In<sub>6</sub>P<sub>4</sub>SbAs [Cm] / DFT (PBEsol) / conventional cell volume (Z = 2) 654.4 Å³ / volume per atom 27.27 Å³
MnFe<sub>2</sub>In [P4/mmm] / HISS (remark: doubtful: it relaxed to a cell whose proportions differ from the given one's by over 8%) / conventional cell volume 65.23 Å³ / number of formula units Z 1
In<sub>2</sub>SiGeO<sub>7</sub> [Cm] / DFT (PBEsol) / conventional cell volume (22 atoms) 274.5 Å³
Na<sub>2</sub>AuP [Cmcm] / DFT (PBE) / conventional cell volume (Z = 4) 354.2 Å³